DFT results

| crystal | symmetry | system | method | mean IS (vs. metallic Ru) [mm/s] |
|---|---|---|---|---|
| Nb₂VRu₉ | P4/mmm | 99Ru Mössbauer spectroscopy | r²SCAN | 0.06 |